Simulation summary

With r²SCAN, with independent particles, we obtain for NdMg4Ga2 (space group Cmmm) an optical constant k of the film at 365 nm of 3.30 and a film RI at 365 nm of 1.33.
With r²SCAN, with independent particles, we obtain for Zr$_{6}$PtSb$_{2}$ (space group P$\bar{6}$2m) an optical constant k of the film at 365 nm of 2.31 and a film RI at 365 nm of 2.59.
Calculations on RhTh3Te2 (space group C2/m) with r²SCAN+rVV10, with independent particles yield an optical constant k of the film at 365 nm of 1.78 and a film RI at 365 nm of 3.33.
With r²SCAN, with independent particles, we obtain for Sc$_{3}$Os$_{3}$Ge$_{2}$B (space group P$\bar{6}$2m) an optical constant k of the film at 365 nm of 2.70 and a film RI at 365 nm of 3.79.